Calculated properties

crystal; space group; case; method; remark; result
MgCdSe2; P-4m2, No. 115; +1.5% biaxial strain in the (100) plane, other dimensions held; LDA; -; "E_strain 4.007 meV atom⁻¹; average of the two in-plane principal stresses (tension taken as positive) 1.711 GPa"
CsPu2Cl5; Immm, No. 71; -; r²SCAN+rVV10; -; local magnetic moment on Pu 5.38 μB
KPtUS3; Cmcm, No. 63; -; r2SCAN; -; "potassium electric field gradient (Vzz) 0.75 ×10²¹ V/m²; EFG asymmetry parameter η at the K site 0.67; K NQCC (absolute value) 1.10 MHz; K NQR frequency ν_NQR (highest line) 0.589 MHz"
CsRb2HgF6; P21/c, No. 14; -; r2SCAN; -; volume per atom 21.8 Å3/atom
Mo5SiP2; Immm, No. 71; -; r2SCAN; -; interband ε2 averaged over 800–2500 nm 45
PrFeGe2O7; P21/c; -; r²SCAN+U; -; "shear modulus 57.4 GPa; modulus of elasticity in tension 152 GPa; Poisson ratio 0.32; theoretical density 5.37 g cm⁻³; bulk modulus under hydrostatic loading 138 GPa; A^U 0.65"
WNi2; Immm; -; r2SCAN; -; "C_abs/V of a small sphere in water (400–700 nm) 8.6 μm²/μm³; C_abs/V of a small sphere in water (700–1350 nm) 3.4 μm²/μm³"
BaMo2O5(SeO3)2; Cmc21, No. 36; -; r2SCAN; -; "number of 2p electrons per oxygen atom in filled states 4.8; DOS-weighted average of E − E_VBM over occupied O 2p states -2.30 eV"
Mg4NiO5; C2/m, No. 12; at 300 K; r²SCAN+U; -; "lattice component of thermal conductivity (κl) 25 W/m·K; isotopically pure lattice thermal conductivity 27 W/m·K; κph with boundary scattering for 100 nm grains 14 W/m·K; lattice thermal diffusivity 7.5 mm²/s; volumetric heat capacity at constant volume 3.35 MJ/(m³ K); heat-capacity-weighted anharmonic linewidth (% of frequency) 0.85"
BiCdO3; R3, No. 146; -; r2SCAN; -; max. principal κL (300 K, BTE, r2SCAN) 3.09 W/m·K
TiTa2B4; Immm, No. 71; -; PBEsol; -; "lowest ω_opt(Γ) (< 0 if imaginary) 155.0 1/cm; electron-phonon coupling constant λ 0.194; average distance an electron travels between collisions at 300 K 20.49 nm"
Ca2Pt3Zn; R-3m, No. 166; -; PET-OMAD-S (machine-learned potential); -; lowest ω_opt(Γ) (< 0 if imaginary) 71.35 1/cm
Er2RhSi3; P63/mmc, No. 194; neutral Rh vacancy, Rh-rich; r2SCAN; -; defect formation energy 2.83 eV
La2Al3Ge; Pmm2, No. 25; -; r2SCAN; -; "unscreened free-electron (Drude) plasma energy 3.17 eV; smallest principal Drude plasma energy ħω_p 2.78 eV; lowest plasmon energy 13.13 eV; localized surface plasmon resonance quality factor −ε1/ε2 at 633 nm 0.06; absorptance averaged over the solar spectrum in the opaque limit 48 %; T_vis of a 10 nm film 30 %"
Li2GaAlO4; I-4, No. 82; -; HSE06; without LO-TO splitting; ω_max(Γ) 743 1/cm
Ruddlesden-Popper Sr3Fe2O6; I4/mmm; -; r²SCAN+U, Reuss's bound at 300 K; -; r2SCAN+U Reuss bulk modulus BR at 300 K 114.5 GPa